compound  space group  theory  remark  result
NiRu  No. 166  SevenNet-l3i5 (machine-learned potential)  -  unit cell volume (hexagonal axes) 76.03 Å³; number of formula units Z 3
CsNi2Se2  No. 139  SevenNet-l3i5 (machine-learned potential)  doubtful: it relaxed to a cell whose proportions differ from the given one's by over 8%  unit cell volume (10 atoms) 231.1 Å³
CSnTi2 MAX phase  -  LDA  -  unit cell volume (Z = 2) 114.2 Å³
pyrochlore Gd2Mo2O7  -  PET-OMat-S (machine-learned potential)  -  unit cell volume 1150 Å³; number of formula units Z 8
Y5Co2Si  I4/mcm  r2SCAN  -  unit cell volume 754.6 Å³; number of formula units Z 4
Si2WZn  No. 119  LDA  -  unit cell volume 107.6 Å³; number of formula units Z 2
Ni4Ru  No. 166  r2SCAN+rVV10  -  unit cell volume (hexagonal axes) 168.5 Å³; number of formula units Z 3; volume per atom 11.23 Å³
CoFe3Mn2  No. 12  CHGNet 0.3.0 (machine-learned potential)  -  unit cell volume (Z = 2) 126.2 Å³
alpha-nickel(II) sulfide  -  r2SCAN0  -  unit cell volume (4 atoms) 59.12 Å³; volume per atom 14.78 Å³
Ag2CsO8P2Sc  No. 164  HSE06  -  unit cell volume (Z = 1) 195.6 Å³
ClCr5S2Se5  No. 8  r2SCAN  -  unit cell volume (Z = 2) 520.8 Å³; volume per atom 20.03 Å³
Ru2TaZr  No. 225  r2SCAN  -  unit cell volume 263.0 Å³; number of atoms in the cell 16
silver sulfide bromide  No. 155  LDA  -  unit cell volume (hexagonal axes, 15 atoms) 320.6 Å³
platinum monogermanide  No. 198  r2SCAN+SOC  -  unit cell volume 131.5 Å³; number of atoms in the cell 8; volume per atom 16.44 Å³
wurtzite InAs  P63mc  PET-MAD-S 1.6 (machine-learned potential)  -  unit cell volume (4 atoms) 113.7 Å³; volume per atom 28.42 Å³
Ge3Si2Sn  No. 5  PBE  -  unit cell volume 293.4 Å³; number of atoms in the cell 12
Ag2Al2STeSe2  C2  r2SCAN  -  unit cell volume 401.8 Å³; number of formula units Z 2; volume per atom 25.11 Å³
C7H7AgO3S  No. 14  r2SCAN+rVV10  -  unit cell volume (Z = 4) 754.7 Å³
SiSn5  No. 166  r2SCAN  -  unit cell volume (hexagonal axes) 460.4 Å³; number of formula units Z 3
FeRu2V5  No. 65  HSE06  -  unit cell volume 201.8 Å³; number of atoms in the cell 16
face-centered cubic iridium  -  revPBE  -  unit cell volume 58.46 Å³; number of atoms in the cell 4
AlAs2In5P4  No. 156  PET-MAD-S 1.6 (machine-learned potential)  -  unit cell volume 308.0 Å³; number of atoms in the cell 12
BO3Rh  No. 167  r2SCAN  -  unit cell volume (hexagonal axes, 30 atoms) 270.3 Å³; volume per atom 9.010 Å³
AgCl6GdRb2  No. 225  r2SCAN+rVV10  -  unit cell volume (Z = 4) 1193 Å³; volume per atom 29.83 Å³
LiPd  No. 187  r2SCAN  -  unit cell volume 27.44 Å³; number of formula units Z 1
CrAs  F-43m  r2SCAN  -  unit cell volume (8 atoms) 179.6 Å³
spinel tin nitride  No. 227  PET-OMat-S (machine-learned potential)  -  unit cell volume 763.2 Å³; number of formula units Z 8; volume per atom 13.63 Å³
Ga5AlN4P2  P3m1  PET-MAD-S 1.6 (machine-learned potential)  -  unit cell volume 166.0 Å³; number of atoms in the cell 12; volume per atom 13.83 Å³
ScIn5Al6O18  Pmc21  HSE06  -  unit cell volume 579.6 Å³; number of atoms in the cell 60
ordered Ba0.5Sr0.5TiO3  No. 38  PBEsol  -  unit cell volume 246.0 Å³; number of atoms in the cell 20
Ta2VOs  Fm-3m  r2SCAN  -  unit cell volume (16 atoms) 251.2 Å³; volume per atom 15.70 Å³
ordered InAs0.25P0.25Sb0.5  No. 82  r2SCAN+D3(BJ)-ATM  -  unit cell volume (16 atoms) 488.1 Å³